DFT results

r²SCAN gives tetragonal WVO4 in I41md, tetragonal a cell volume of 251.1 Å³ and a number of atoms in the cell of 24.
r²SCAN gives rhombohedral Ru3B in R-3c, rhombohedral a cell volume (hexagonal axes) of 294.0 Å³ and a number of formula units Z of 6.
N12 gives MgCePd2P2 in P-3m1 a cell volume (Z = 1) of 98.60 Å³.
PBEsol predicts that tetragonal CaTa2Ru3 in P4/mmm, tetragonal has a cell volume of 100.8 Å³ and a number of atoms in the cell of 6.
PET-OMat-S (machine-learned potential) gives Mo2WMn6Si3 in C2/m a cell volume of 291.6 Å³, a number of atoms in the cell of 24 and a volume per atom of 12.15 Å³.
r2SCAN+rVV10 predicts that tetragonal NaLiSnTe2 in P4/nmm, tetragonal has a cell volume (Z = 2) of 277.6 Å³.
r2SCAN+D4 gives orthorhombic ZrI3 in Cmcm, orthorhombic a cell volume (32 atoms) of 1244 Å³.
HSE06 predicts that TlNbO3 in P4mm has a cell volume of 82.83 Å³ and a number of atoms in the cell of 5.
r²SCAN predicts that tetragonal Sr8Ti7SiO24 in P4/m, tetragonal has a cell volume (Z = 1) of 466.0 Å³.
r2SCAN+U predicts that RbCoO2 in C2/c has a cell volume of 1307 Å³ and a number of formula units Z of 20.
r2SCAN+rVV10 predicts that B4 MgS has a cell volume (4 atoms) of 90.00 Å³.
r²SCAN gives tetragonal Ni6AlSi in P4/mmm, tetragonal a cell volume (Z = 1) of 85.20 Å³.
PET-MAD-S 1.6 (machine-learned potential) predicts that Mg4ZnTe5 in R-3m has a cell volume (hexagonal axes) of 776.7 Å³, a number of formula units Z of 3 and a volume per atom of 25.89 Å³.
r2SCAN+rVV10 gives tetragonal BaSnTe2 in P4/mmm, tetragonal a cell volume (4 atoms) of 152.0 Å³.
vdW-DF-cx gives monoclinic KHCl2 in P21/m, monoclinic a cell volume (8 atoms) of 209.3 Å³.
r²SCAN gives orthorhombic Ta3CN2 in Amm2, orthorhombic a cell volume (12 atoms) of 139.4 Å³.